DFT results

At the r²SCAN level, YAgCr2O8 (I-4) (at 600 K) shows a phonon thermal conductivity along the a axis of 1.6 W/(m K), a b-axis lattice thermal conductivity of 1.6 W/(m K) and a c-axis lattice thermal conductivity of 1.2 W/(m K).
According to r²SCAN, Bi4Ni4Ti3 (I-42m) (temp. 600 K) has a phonon thermal conductivity along the a axis of 3.8 W/(m K), a b-axis lattice thermal conductivity of 3.8 W/(m K) and a c-axis lattice thermal conductivity of 3.5 W/(m K).
At the r²SCAN level, RbInSe2O6 (Pnma) (temp. 300 K) shows a phonon thermal conductivity along the a axis of 0.80 W/(m K), a b-axis lattice thermal conductivity of 1.6 W/(m K) and a c-axis lattice thermal conductivity of 0.61 W/(m K).
According to r²SCAN, CeNa2K2O4 (C2/m) (temp. 300 K) has a phonon thermal conductivity along the a axis of 3.0 W/(m K), a b-axis lattice thermal conductivity of 5.5 W/(m K) and a c-axis lattice thermal conductivity of 3.5 W/(m K).
According to r2SCAN+rVV10, La3AgGeTe7 (P63) (at 600 K) has a phonon thermal conductivity of 0.62 W/(m K), a lattice contribution to thermal conductivity in the isotopically pure limit of 0.63 W/(m K), a lattice thermal conductivity at a grain size of 100 nm of 0.52 W/(m K), a lattice component of thermal diffusivity of 0.48 mm²/s, a ρc_v of 1.30 MJ/(m³ K) and a heat-capacity-weighted anharmonic linewidth (% of frequency) of 5.4.
At the r²SCAN level, ZnAg2F8 (P21/c) (temp. 300 K) shows a phonon thermal conductivity along the a axis of 2.3 W/(m K), a b-axis lattice thermal conductivity of 1.0 W/(m K) and a c-axis lattice thermal conductivity of 1.9 W/(m K).
According to r²SCAN, ordered CuIn0.5Ga0.5S2 (I-42m) (temp. 300 K) has a phonon thermal conductivity along the a axis of 8.9 W/(m K), a b-axis lattice thermal conductivity of 8.9 W/(m K) and a c-axis lattice thermal conductivity of 7.2 W/(m K).
According to r2SCAN+rVV10, ordered MgTe0.5S0.5 (R3m) (temp. 600 K) has a phonon thermal conductivity along the a axis of 5.6 W/(m K), a b-axis lattice thermal conductivity of 5.6 W/(m K) and a c-axis lattice thermal conductivity of 3.6 W/(m K).
According to r²SCAN, SmKP2S6 (P21) (temp. 600 K) has a phonon thermal conductivity along the a axis of 0.75 W/(m K), a b-axis lattice thermal conductivity of 0.75 W/(m K) and a c-axis lattice thermal conductivity of 0.38 W/(m K).
According to r2SCAN+rVV10, InLaBa3S6 (R-3c) (temp. 300 K) has a phonon thermal conductivity of 1.9 W/(m K), a lattice contribution to thermal conductivity in the isotopically pure limit of 1.9 W/(m K), a lattice thermal conductivity at a grain size of 100 nm of 1.3 W/(m K), a lattice component of thermal diffusivity of 1.3 mm²/s, a ρc_v of 1.43 MJ/(m³ K) and a heat-capacity-weighted anharmonic linewidth (% of frequency) of 2.9.
According to r²SCAN, Ba3CaPdO6 (R-3c) (at 600 K) has a phonon thermal conductivity of 2.7 W/(m K), a lattice contribution to thermal conductivity in the isotopically pure limit of 2.7 W/(m K), a lattice thermal conductivity at a grain size of 100 nm of 2.2 W/(m K), a lattice component of thermal diffusivity of 1.1 mm²/s, a ρc_v of 2.46 MJ/(m³ K) and a heat-capacity-weighted anharmonic linewidth (% of frequency) of 3.5.
According to r2SCAN+rVV10, Ga2Cs2As2O (C2/m) (temp. 300 K) has a phonon thermal conductivity along the a axis of 3.2 W/(m K), a b-axis lattice thermal conductivity of 3.0 W/(m K) and a c-axis lattice thermal conductivity of 1.7 W/(m K).